We ran DFT (r2SCAN) on BaMn3As3 (P6_3/m) (remark: doubtful: it relaxed to a cell whose proportions differ from the given one's by over 8%) and found that its lowest optical phonon at the zone centre (negative if imaginary) is 47.76 cm⁻¹.

When Co2PtNiAlSi (I2_12_12_1) (-0.5% equibiaxial strain in (100)) is calculated with DFT-PBEsol, the lowest optical phonon at the zone centre (negative if imaginary) is 87.61 cm⁻¹.

When CoCu2 (C2/m) (cell parameters taken from IrCu2) is calculated with DFT-PBEsol, the lowest optical phonon at the zone centre (negative if imaginary) is 109.0 cm⁻¹.

When K2NiF4-type strontium orthotitanate (+1.5% (110) biaxial strain, out-of-plane dimension fixed) is calculated with PET-OMAD-S (machine-learned potential), the lowest optical phonon at the zone centre (negative if imaginary) is 82.32 cm⁻¹.

We ran DFT (LDA) on anti-CdI2-type Ti2O (P-3m1) (-1% uniaxial strain along [1-100]) and found that its lowest optical phonon at the zone centre (negative if imaginary) is 161.8 cm⁻¹.

We ran DFT (r2SCAN) on Ta8SiGe3 (P422) and found that its lowest optical phonon at the zone centre (negative if imaginary) is 85.87 cm⁻¹.

When Te4Sb3AsSe2 (Cm) is calculated with PET-OMat-S+D3(BJ) (machine-learned potential), the lowest optical phonon at the zone centre (negative if imaginary) is 44.08 cm⁻¹.

When SnPtS2Se2 (C2/m) (+1.6% strain applied along the [001] axis) is calculated with rVV10, the lowest optical phonon at the zone centre (negative if imaginary) is 78.38 cm⁻¹.

When Sc3O (P63/mcm) is calculated with hybrid DFT (HSE06), the lowest optical phonon at the zone centre (negative if imaginary) is 158.8 cm⁻¹.

We ran MACE-MPA-0 (machine-learned potential) on TaCoGe (P4/nmm) (on the lattice of ZrCoGe) and found that its lowest optical phonon at the zone centre (negative if imaginary) is 77.54 cm⁻¹.

When NaLiMgTe2 (P3m1) is calculated with PET-MAD-S 1.6 (machine-learned potential), the lowest optical phonon at the zone centre (negative if imaginary) is 58.16 cm⁻¹, the mean lattice thermal conductivity at 300 K is 2.136 W/(m K), the lattice thermal conductivity across the c axis at 300 K is 2.645 W/(m K), the lattice thermal conductivity along the c axis at 300 K is 1.120 W/(m K) and the mean lattice thermal conductivity at 300 K with a single isotope of each element is 2.164 W/(m K).

We ran optB88-vdW on SrAgBi (P63/mmc) and found that its lowest optical phonon at the zone centre (negative if imaginary) is -39.82 cm⁻¹.

When ZnAlSbSe (R3m) is calculated with WC, the lowest optical phonon at the zone centre (negative if imaginary) is 45.18 cm⁻¹.

We ran DFT-PBEsol on ScTa2Al4 (I4/mmm) and found that its lowest optical phonon at the zone centre (negative if imaginary) is 126.0 cm⁻¹, its resistivity from phonons at 300 K (in the basal plane) is 25.17 μΩ cm, its resistivity from phonons at 300 K (along c) is 19.27 μΩ cm, its electron-phonon coupling constant λ is 0.289 and its electrons' mean free path at 300 K is 8.293 nm.

When Rh3Zn2Sb (P-3m1) (+3% axial strain along [11-20] at fixed cross-section) is calculated with PET-OMat-S (machine-learned potential), the lowest optical phonon at the zone centre (negative if imaginary) is 86.14 cm⁻¹.

When MgZnO2 (P-3m1) (+1% strain applied along the [0001] axis) is calculated with DFT-PBEsol, the lowest optical phonon at the zone centre (negative if imaginary) is 80.95 cm⁻¹, the mean lattice thermal conductivity at 300 K is 6.012 W/(m K), the lattice thermal conductivity across the c axis at 300 K is 7.227 W/(m K), the lattice thermal conductivity along the c axis at 300 K is 3.583 W/(m K) and the mean lattice thermal conductivity at 300 K with a single isotope of each element is 6.128 W/(m K).